{"formula": "ordered Sc0.75Al0.25N", "sg": "P2/m, No. 10", "xc": "rev-vdW-DF2", "remark": "doubtful: it includes the strain energy of another functional's geometry", "relative energy E_rel (reference: P21/m ordering) [meV/atom]": 21.13}